Simulation summary

Crystal  Space group  Theory  Result
AlInP2  I-42d  r2SCAN meta-GGA  conventional cell volume (16 atoms) 366.8 Å³
ZnLi2SiTe4  I-42m  BLYP+D3(BJ)-ATM  conventional cell volume 434.6 Å³; number of formula units Z 2
Al4Ga4N7P  Cm  PET-OMat-S (machine-learned potential)  conventional cell volume 389.9 Å³; number of atoms in the cell 32
Ra2TeF2  P-3m1  r²SCANh  conventional cell volume 315.3 Å³; number of formula units Z 2; volume per atom 31.53 Å³
ZnTa  P4/nmm  r2SCAN meta-GGA  conventional cell volume (Z = 2) 66.33 Å³
beta-Ag2Te  P21/c  DFT (PBEsol)  conventional cell volume (Z = 4) 265.4 Å³; volume per atom 22.12 Å³
NbTi4N5  C2/m  r2SCAN meta-GGA  conventional cell volume 194.8 Å³; number of formula units Z 2; volume per atom 9.740 Å³
LaSO3Cl  P2_1/m  DFT-LDA  conventional cell volume 260.1 Å³; number of atoms in the cell 12; volume per atom 21.67 Å³